## W(TeO3)3 (P63)
r²SCAN+rVV10 results
volume of the conventional unit cell: 358.8 Å³
number of formula units Z: 2